## TaAs (Fm$\bar{3}$m)
DFT-PBEsol results
unit cell volume: 141.6 Å³
number of atoms in the cell: 8

## NaCl (P6$_3$/mmc)
PET-MAD-S 1.6 (machine-learned potential) results
unit cell volume (4 atoms): 90.08 Å³
volume per atom: 22.52 Å³